According to DFT-PBEsol, monoclinic Mg3BiSb in C2/m, #12 has a volume of 26.7 Å³/atom.

According to DFT-PBE, tetragonal Ta3HfC4 in I4/mmm, #139 has an average DOS within approximately ±0.2 eV of the Fermi level of 0.282 states/eV per atom.

At the DFT-r2SCAN level, α-lead(II) orthovanadate shows a ΔE_f of -2.08 eV/atom. Measurements on Pb3V2O8 (P21/c) find a formation enthalpy of -2374 kJ/mol (298 K).

At the DFT-PBE level, trigonal Mg7V2O9 in P-31m, #162 shows a ΔE_f of -2.44 eV/atom.

According to GW (G₀W₀@r2SCAN), hexagonal trisodium orthovanadate in P63mc, #186 (start: r²SCAN) has a calculated E_g of 6.71 eV.

At the DFT-r2SCAN level, orthorhombic Sr2Pd2InH4 in Immm, #71 (without spin polarization) shows a ΔE_f of -0.58 eV/atom.

According to DFT (LDA), trigonal YScGaN3 in P3m1, #156 (-2.25% (0001) biaxial strain) has a hole conductivity effective mass (directional harmonic mean) of 0.544 mₑ.

At the r2SCAN+U level, orthorhombic CsGaO2 in Ima2, #46 (without spin polarization) shows a crystallographic density D_x of 5.46 g/cm3.

According to r2SCAN+rVV10, Y4N2S3 in P-3m1 has a m_e* of 0.61 mₑ.

According to PBE0@PBE, BaFCl in P4/nmm (on the lattice of SrFCl) has a calculated direct band gap of 7.146 eV.

According to DFT-PBEsol, hexagonal CaNi4Cu in P-6m2, #187 has a maximum magnetic moment on an individual atom of 0.43 Bohr magnetons, a volume magnetization μ_0M of 0.21 T, a magnitude of the spin polarization at the Fermi level of 47 % and a min(E_non-FM) − E_FM of 10 meV per magnetic atom.

According to r2SCAN+U, tetragonal KLi2CrF6 in P4mm, #99 has a maximum magnetic moment on an individual atom of 2.33 Bohr magnetons, a volume magnetization μ_0M of 0.00 T and a min(E_non-FM) − E_FM of -28 meV per magnetic atom.

At the optB86b-vdW level, rhombohedral YBiSSe2 in R3m, #160 shows a m_e* of 0.27 mₑ.

According to DFT-HSE06, trigonal rubidium hexachlorohafnate in P-3m1, #164 has a calculated E_g of 5.40 eV.

According to PBE force theorem, trigonal CaMnIrO6 in P312, #149 (transition: Néel) has a paramagnetic Curie temperature θ_p (force theorem) of -520 K, a magnon bandwidth W (force theorem) of 184 meV and a spin-wave velocity (magnetic force theorem) of 15.2 km s⁻¹.

According to DFT-r2SCAN, orthorhombic CsRbPt in Pnma, #62 has a volume of 37.9 Å³/atom.